Computed values

Task: estimate the DFT (r2SCAN) result for L12 Ti3Al [Pm-3m] (remark: the crystal is unstable).
Answer: exothermicity of the H2 uptake reaction 1.91 eV per molecule